DFT results

AgAl (space group P21/m) by r²SCAN -> CIE L* 85, a* coordinate in CIELAB color space -1, CIELAB b* (+ yellow, − blue) -4, C*ab 4